Co4NiPd3 intermetallic in R-3m; r2SCAN meta-GGA (remark: another spin order may be lower); magnetic moment per formula unit 9.30 μB
Cd1 Ge1 S4 Sr1 in I-4; r2SCAN meta-GGA; magnetic moment per formula unit 0.00 μB
cubic perovskite SrFeO3 in Pm-3m; DFT (PBEsol); magnetic moment per formula unit 3.39 μB
BiAu3S3 in R3c; r2SCAN+rVV10; magnetic moment per formula unit 0.00 μB
tetragonal BaWO4; r2SCAN meta-GGA; magnetic moment per formula unit 0.00 μB
B2 Na1 Nb1 O6 in Cc; r2SCAN meta-GGA; magnetic moment per formula unit 0.00 μB
C15 HfCo2 in Fd-3m; B3LYP (remark: in its own antiferromagnetic order); magnetic moment per formula unit 0.00 μB
Er2TiS5 (erbium titanium sulfide) in I4/mmm; r2SCAN+rVV10 (remark: 4f moments left out); magnetic moment per formula unit 0.00 μB
MnInGe in I4mm; r2SCAN meta-GGA (remark: another spin order may be lower); magnetic moment per formula unit 3.25 μB
monoclinic KClO3 in P21/m; vdW-DF3-opt2; magnetic moment per formula unit 0.00 μB
Mn2 O4 Si1 in I-42d; r2SCAN meta-GGA; magnetic moment per formula unit 0.00 μB
TaCoAs in Pnma; r2SCAN meta-GGA; magnetic moment per formula unit 0.79 μB
F7 Fe4 O1 in Cmc21; r2SCAN+U; magnetic moment per formula unit 1.00 μB
Cl4 S2 Te2 Zr3 in P2/m; HSEsol; magnetic moment per formula unit 0.00 μB
L21 Rh2MnSn; HSE06 hybrid DFT; magnetic moment per formula unit 5.14 μB
Ba3AgPdO6 in R-3c; r2SCAN meta-GGA; magnetic moment per formula unit 1.00 μB